Calculated properties

Pb6SSe3Te2 in P4mm, neutral S-on-Se antisite (site 3 of 3), 24-atom cell by DD-RSH-CAM+SOC => computed widest gap near the Fermi level 0.296 eV, computed gap between filled and empty levels 0.296 eV
Tm3Ir in #62 by r2SCAN => mean Bader basin volume (Tm) 21.4 Å³, mean Bader basin volume (Ir) 36.4 Å³
CaGeTe2 in #123 by LDA => volume 28.0 Å³/atom
Ti5TaOs4 in P4/mmm by r2SCAN+DMFT at 600 K with a fixed double counting => magnetic ions' share of the states at the poorer edge of the gap by DMFT, taken as 0 if there is no gap or a wide band sets it 0.00 %
amorphous Si87Mg13 oxynitride with 43% N by r2SCAN+rVV10 (remark: a learned potential made the glass) => Cahill-Pohl minimum thermal conductivity at 300 K 1.4 W/(m K), Cahill-Pohl minimum thermal conductivity at high temperature 1.8 W/(m K), longitudinal speed of sound 7.88 km/s, transverse speed of sound 4.63 km/s
Mn4CrO8 in #12 by r2SCAN+U => elastic constant (C46) -3.1 GPa
RbH(100) (Fm-3m)/ZnSb2O6(100) (P42/mnm) by r2SCAN+rVV10 => work of separation 0.414 J/m², shortest distance across 2.81 Å, interface dipole -2.52 eV
R-3m CuAlO2(01-12) on I4/m Ba2CaWO6(112) by r2SCAN+rVV10 with HSE06 band edges => valence offset (film less substrate) 1.62 eV, conduction offset (film less substrate) 0.869 eV
CaNi3(P2O7)2 in #14 by r2SCAN+U => nearest neighbours (P–O) 1.51 Å, nearest neighbours (Ni–O) 2.04 Å, nearest neighbours (Ca–O) 2.43 Å
Al11Se16 in #115 by r2SCAN => density 4.42 g/cm³, energy above competing phases 63 meV/atom, cohesive energy 3.90 eV/atom, states at Fermi level 0.11 per eV per atom
TiCu3 in Pmmn, at 600 K by r2SCAN (remark: metallic, and in good metals electrons carry most of the heat; by r2SCAN, their part is 26 W/(m K) at 300 K; the lattice part leaves out scattering by electrons, so may be too high) => lattice thermal conductivity (a) 3.2 W/(m K), lattice thermal conductivity (b) 2.7 W/(m K), lattice thermal conductivity (c) 3.0 W/(m K)
NbNiB2 in #62 by r2SCAN => rms displacement at 298 K (B, a) 0.063 Å, rms displacement at 298 K (B, b) 0.060 Å, rms displacement at 298 K (B, c) 0.063 Å
Rb3CeNp2S6 in #12 by r2SCAN+rVV10 => energy above hull 0.0 meV/atom, cohesive energy 4.92 eV/atom, density 5.09 g/cm³
Mo2Al3 in #139 by r2SCAN => lattice constant a 3.327 Å, lattice constant c 13.79 Å, density 5.936 g/cm³, mean distance to the nearest neighbour 2.632 Å, shortest distance from Al to its first shell of neighbours 2.673 Å, longest distance from Al to its first shell of neighbours 2.925 Å
Ge2Sb2SeTe4 in #8, tin incorporated on the antimony sublattice (next to 2 Se and 4 Te), 1 in every 8 substituted by LDA (remark: doubtful: it includes the strain energy of another functional's geometry) => substitution energy -0.11 eV
Pd4Cu5Si in #2 by r2SCAN => interband ε2 (3 eV) 9.5, interband ε2 (5 eV) 5.4
Ta5VC6 in C2/m by r2SCAN (remark: metallic, and in good metals electrons carry most of the heat) => bulk over shear modulus 1.41, longitudinal sound speed 6.85 km/s, transverse sound speed 4.14 km/s, mean sound speed 4.57 km/s, Debye temperature 615 K, minimum lattice thermal conductivity 1.7 W/(m K)
SnS2 in #122 by WC => computed band gap 1.84 eV; vs measured: SnS2 (2H, P-3m1): band gap 2.2 eV (indirect)
NaVO2F2 in #4, fluorine monovacancy, 2a site at (0.36, 0.5, 0.24) by HSE06 (remark: further charges may be stable) => transition level above valence band (+1/0) 2.39 eV, transition level below conduction band (+1/0) 1.47 eV
SrLaAuSeS2 in #63 by r2SCAN+rVV10 => energy above hull 104 meV/atom, cohesive energy 4.93 eV/atom, density 6.14 g/cm³, formation energy with spin-orbit coupling -1.792 eV/atom
Nb(110) (Im-3m) contact on 4H SiC(10-10) by r2SCAN+rVV10 with HSE06 band edges (remark: this method failed a lab check: a barrier's change between two metals on one substrate) => electron barrier 1.63 eV, hole barrier 1.51 eV
CaBiSbO6 in P-31c by r2SCAN => volume 14.0 Å³/atom
Lu2BeO4 in #227 by r2SCAN => density 8.45 g/cm³, energy above competing phases 452 meV/atom, cohesive energy 6.56 eV/atom
Sr4Zn3F14 in #189, valence-band holes by r2SCAN with spin–orbit coupling (remark: The holes are so heavy that they may hop rather than move in bands, which the calculation assumes) => Seebeck coefficient at 900 K (doping 1e+18 per cm³) 865 μV/K, Seebeck coefficient at 900 K (doping 1e+19 per cm³) 667 μV/K, Seebeck coefficient at 900 K (doping 1e+20 per cm³) 468 μV/K, Seebeck coefficient at 900 K (doping 1e+21 per cm³) 267 μV/K
PdPaS3 in #14 by r2SCAN => energy above hull 67 meV/atom, cohesive energy 5.15 eV/atom, density 6.45 g/cm³, formation energy with spin-orbit coupling -1.285 eV/atom
Sc3Ir4Ga in #166 by r2SCAN => states at the Fermi level per eV per atom of its element (Sc 3d) 0.010, states at the Fermi level per eV per atom of its element (Ir 5d) 0.014, states at the Fermi level per eV per atom of its element (Ga 4s) 0.001, states at the Fermi level per eV per atom of its element (Ga 4p) 0.037
Sr2GeTe2F2 in P-4m2 by LC-ωPBE => computed band gap 5.42 eV
BaSbTe3 in #19 by r2SCAN+rVV10 => band centre from the valence band top (filled shells, Te 5s) -10.69 eV, electrons per atom (filled shells, Te 5p) 4.6, band centre from the valence band top (filled shells, Te 5p) -2.14 eV
CaPtGa4 in #63 by r2SCAN => states at Fermi level with spin-orbit coupling 0.28 per eV per atom
SrPbMgH6 in #156, applied [0001]–[1-100] shear of +3.6% by HSE06 => mean distance to the nearest neighbour 2.041 Å, shortest distance from Mg to its first shell of neighbours 1.885 Å, longest distance from Mg to its first shell of neighbours 2.127 Å
Pt2GaSi in #11 by r2SCAN => elastic constant (C46) 0.7 GPa
Ba8IrAu2 in #12 by r2SCAN (remark: metallic, and in good metals electrons carry most of the heat) => bulk over shear modulus 2.15, longitudinal sound speed 2.27 km/s, transverse sound speed 1.21 km/s, mean sound speed 1.36 km/s, Debye temperature 110 K, minimum lattice thermal conductivity 0.19 W/(m K)